Calculated properties

Crystal  System  Theory  Remark  Electron potential energy step due to the dopant, SiO2 side minus Si side [eV]
As replacing Si at the interface between Si(001) and SiO2, abrupt interface structure  areal density 0.84 × 10¹⁴ cm⁻²  r2SCAN  includes band bending; an idealized interface; this method failed its lab check  -0.51